Simulation summary

compound, symmetry, method, result
trigonal magnesium zinc fluoride (MgZn₂F₆), "P-31m, no. 162", SevenNet-l3i5+D3(BJ) (machine-learned potential), volume of the conventional unit cell (9 atoms) 103.0 Å³
rocksalt YbSe, "Fm-3m, no. 225", LDA, conventional cell volume (Z = 4) 180.3 Å³
cubic Ca₂Pd₆Be intermetallic, "Fm-3m, no. 225", r2SCAN, cell volume V (Z = 4) 590.4 Å³
tetragonal Mg₂Y₃Lu intermetallic, "P4/mmm, no. 123", rMS-RPBEl, cell volume (6 atoms) 176.0 Å³
chalcopyrite BeCN₂, "I-42d, no. 122", r2SCAN, volume of the conventional unit cell 97.60 Å³; number of atoms in the cell 16
tetragonal lead hafnium oxide (PbHfO₃), "P4mm, no. 99", PET-OMat-S (machine-learned potential), volume of the unit cell 72.53 Å³; number of atoms in the cell 5
monoclinic Co₂Pd₂Ni₅ intermetallic, "C2/m, no. 12", PET-OMat-S (machine-learned potential), volume of the conventional unit cell (18 atoms) 213.8 Å³; volume per atom 11.88 Å³
tetragonal copper titanium antimonide (CuTi₂Sb₃), "P-4m2, no. 115", PBEsol, conventional cell volume 114.7 Å³; number of atoms in the cell 6
rhombohedral CoPd₃Fe₃ intermetallic, "R3m, no. 160", SevenNet-0 (machine-learned potential), volume of the conventional unit cell (hexagonal axes) 283.2 Å³; number of formula units Z 3
rhombohedral ordered Cd₀.₈Zn₀.₂Te, "R3m, no. 160", r2SCAN+rVV10, cell volume (hexagonal axes) 999.6 Å³; number of atoms in the cell 30
LaScSe3, Pnma, PET-OMat-S+D3(BJ) (machine-learned potential), volume of the conventional unit cell (Z = 4) 500.9 Å³
ZrO2, P42/nmc, LDA, conventional cell volume 64.60 Å³; number of atoms in the cell 6
PtPd2, Cmcm, PBEsol, unit cell volume 176.0 Å³; number of atoms in the cell 12
LaCeIr2Ga6, Amm2, SOGGA, volume of the unit cell 375.6 Å³; number of atoms in the cell 20
triclinic nickel zinc silicide (Ni₃ZnSi₂), "P1, no. 1", r2SCAN, unit cell volume 270.7 Å³; number of atoms in the cell 24
Ba2InRuO6, Fm-3m, r2SCAN, unit cell volume (Z = 4) 554.4 Å³